monoclinic Al2TiI2Br6 (#12)
functional: r²SCAN+U+rVV10
total magnetic moment: 0.00 μB per formula unit

monoclinic InGa2AlO6 (#11)
functional: r²SCAN
total magnetic moment per formula unit: 0.00 μB

tetragonal HfTi2Ru3 (#123)
functional: r²SCAN
magnetic moment per formula unit: 0.00 μB

tetragonal W2FeB2 (#127)
functional: LDA
remark: other calculations of this phase find no net moment
net magnetic moment: 1.56 μB per formula unit

cubic TiHf2V (#216)
functional: PBEsol+SOC
remark: another spin order may be lower
magnetic moment: 1.08 μB/formula unit

monoclinic NiF4 (#12)
functional: r²SCAN+U+rVV10
magnetic moment: 2.0 μB per formula unit

orthorhombic WSe2 (#62)
functional: PBE
magnetic moment: 0.00 μB per formula unit

triclinic CsAgRuBr5Cl (#1)
functional: TASK
remark: another spin order may be lower
total spin moment per formula unit: 2.00 μB